Calculated properties

[r²SCAN+U] BaYMn2O6 (C2/m): barium 5p occupation number per atom = 5.9, occupied Ba 5p band centre relative to EF = -11.16 eV, yttrium 4d occupation number per atom = 1.1, occupied Y 4d band centre relative to EF = -3.81 eV, manganese 3d occupation number per atom = 4.9, occupied Mn 3d band centre relative to EF = -4.44 eV
[r2SCAN] Li2ScPuSe4 (P2/m): scandium 3d occupation number per atom = 1.6, plutonium 6d occupation number per atom = 2.2, plutonium 5f occupation number per atom = 5.3, occupied Pu 5f band centre relative to the VBM = -0.90 eV, selenium 4p occupation number per atom = 4.8, occupied Se 4p band centre relative to the VBM = -2.94 eV